{"compound": "ScNi2Al4", "space_group": "Pnma, orthorhombic", "method": "r2SCAN meta-GGA", "volume-normalised absorption cross-section of a small spherical particle in water over 400–700 nm [μm²/μm³]": 15, "volume-normalised absorption cross-section of a small spherical particle in water over 700–1350 nm [μm²/μm³]": 6.3}
{"compound": "Cu3Se2", "space_group": "R3m, rhombohedral", "method": "r2SCAN meta-GGA", "volume-normalised absorption cross-section of a small spherical particle in water over 400–700 nm [μm²/μm³]": 11, "volume-normalised absorption cross-section of a small spherical particle in water over 700–1350 nm [μm²/μm³]": 24}
{"compound": "La2InSb", "space_group": "Cmcm", "method": "r2SCAN+rVV10", "volume-normalised absorption cross-section of a small spherical particle in water over 400–700 nm [μm²/μm³]": 15, "volume-normalised absorption cross-section of a small spherical particle in water over 700–1350 nm [μm²/μm³]": 5.3}
{"compound": "PrRh2Si2", "space_group": "I4/mmm", "method": "r2SCAN meta-GGA", "volume-normalised absorption cross-section of a small spherical particle in water over 400–700 nm [μm²/μm³]": 20, "volume-normalised absorption cross-section of a small spherical particle in water over 700–1350 nm [μm²/μm³]": 5.6}
{"compound": "Sc2HfRh5B2", "space_group": "P4/mbm, tetragonal", "method": "r2SCAN meta-GGA", "volume-normalised absorption cross-section of a small spherical particle in water over 400–700 nm [μm²/μm³]": 14, "volume-normalised absorption cross-section of a small spherical particle in water over 700–1350 nm [μm²/μm³]": 5.4}
{"compound": "Y2Ag2Si3", "space_group": "Cmcm, orthorhombic", "method": "r2SCAN meta-GGA", "volume-normalised absorption cross-section of a small spherical particle in water over 400–700 nm [μm²/μm³]": 13, "volume-normalised absorption cross-section of a small spherical particle in water over 700–1350 nm [μm²/μm³]": 5.1}
{"compound": "Y3ScAu2", "space_group": "Pmc2_1, orthorhombic", "method": "r2SCAN meta-GGA", "volume-normalised absorption cross-section of a small spherical particle in water over 400–700 nm [μm²/μm³]": 20, "volume-normalised absorption cross-section of a small spherical particle in water over 700–1350 nm [μm²/μm³]": 5.7}
{"compound": "Ba3SrGa3", "space_group": "P6_3/mmc, hexagonal", "method": "r2SCAN meta-GGA", "volume-normalised absorption cross-section of a small spherical particle in water over 400–700 nm [μm²/μm³]": 16, "volume-normalised absorption cross-section of a small spherical particle in water over 700–1350 nm [μm²/μm³]": 4.8}
{"compound": "Zn2InGa6", "space_group": "C2/m", "method": "r2SCAN meta-GGA", "volume-normalised absorption cross-section of a small spherical particle in water over 400–700 nm [μm²/μm³]": 4.6, "volume-normalised absorption cross-section of a small spherical particle in water over 700–1350 nm [μm²/μm³]": 1.4}
{"compound": "BaNi3Si2", "space_group": "P63/mmc", "method": "r2SCAN meta-GGA", "volume-normalised absorption cross-section of a small spherical particle in water over 400–700 nm [μm²/μm³]": 26, "volume-normalised absorption cross-section of a small spherical particle in water over 700–1350 nm [μm²/μm³]": 6.1}
{"compound": "SrPt2As2", "space_group": "P4/nmm", "method": "r2SCAN meta-GGA", "volume-normalised absorption cross-section of a small spherical particle in water over 400–700 nm [μm²/μm³]": 25, "volume-normalised absorption cross-section of a small spherical particle in water over 700–1350 nm [μm²/μm³]": 6.4}
{"compound": "Ca3Ni3Cu", "space_group": "Cmcm, orthorhombic", "method": "r2SCAN meta-GGA", "volume-normalised absorption cross-section of a small spherical particle in water over 400–700 nm [μm²/μm³]": 20, "volume-normalised absorption cross-section of a small spherical particle in water over 700–1350 nm [μm²/μm³]": 6.5}